First-principles data

Cu4CaCdSi2Te8 (Amm2, #38) / vdW-DF (remark: doubtful: it includes the strain energy of another functional's geometry) / mixing enthalpy with respect to I-42m Cu2CaSiTe4 and I-42m Cu2CdSiTe4: 4.253 meV atom⁻¹